First-principles data

crystal, symmetry, functional, result
RbLaO2, P63/mmc, MACE-MPA-0 (machine-learned potential), volume of the unit cell 161.4 Å³; number of atoms in the cell 8
NiSiP2, #46, PET-OMat-S (machine-learned potential), volume of the unit cell 547.0 Å³; number of formula units Z 8
FeNbP, #62, r²SCAN, volume of the unit cell 150.9 Å³; number of atoms in the cell 12
HfBaN2, #129, r²SCAN, volume of the unit cell (Z = 2) 142.7 Å³
Cu2YLaO4, #164, PBEsol, volume of the unit cell 131.4 Å³; number of atoms in the cell 8
CoTe3, #58, r²SCAN+rVV10, volume of the unit cell (Z = 4) 384.8 Å³
Sr2BaO3, #71, r²SCAN, volume of the unit cell 222.5 Å³; number of formula units Z 2; volume per atom 18.54 Å³
MgBa2Se3, #62, r²SCAN+rVV10, volume of the unit cell (24 atoms) 734.2 Å³
AlIr2Nb, #123, LDA, volume of the unit cell 56.70 Å³; number of atoms in the cell 4; volume per atom 14.18 Å³
V5Ta4, #139, SG4, volume of the unit cell (18 atoms) 273.8 Å³
Ir2TiLi, #123, r²SCAN, volume of the unit cell 53.44 Å³; number of formula units Z 1; volume per atom 13.36 Å³
PbTiSe3, Pm-3m, PBEsol, volume of the unit cell 120.2 Å³; number of formula units Z 1
Al2Ag2La, #69, PET-OMat-S (machine-learned potential), volume of the unit cell 435.3 Å³; number of atoms in the cell 20
InNa2BS4, #82, optPBE-vdW, volume of the unit cell (16 atoms) 351.7 Å³; volume per atom 21.98 Å³
Al4Y5La, #123, MACE-MPA-0 (machine-learned potential), volume of the unit cell 261.0 Å³; number of formula units Z 1; volume per atom 26.10 Å³
In3Al2NP4, R3m, r²SCAN, volume of the unit cell (hexagonal axes) 641.0 Å³; number of formula units Z 3; volume per atom 21.37 Å³
MgBaSi, #62, PBEsol, volume of the unit cell (Z = 4) 322.4 Å³
MoLaO4, #15, PET-OMat-S (machine-learned potential), volume of the unit cell (Z = 4) 335.1 Å³; volume per atom 13.96 Å³
Ta5W11, Pm, r²SCAN+rVV10, volume of the unit cell (Z = 1) 260.6 Å³
BaAl2O(BO3)2, R32, r²SCAN0, volume of the unit cell (hexagonal axes) 528.5 Å³; number of atoms in the cell 36; volume per atom 14.68 Å³
BaSbAs, P3m1, r²SCAN, volume of the unit cell 98.36 Å³; number of atoms in the cell 3; volume per atom 32.79 Å³
PtHfSi, #216, vdW-DF-C09, volume of the unit cell 222.5 Å³; number of atoms in the cell 12; volume per atom 18.54 Å³
Sr19O22, #123, r²SCAN, volume of the unit cell (41 atoms) 688.0 Å³
Al3NbHfC4, #187, PBEsol, volume of the unit cell 204.0 Å³; number of formula units Z 2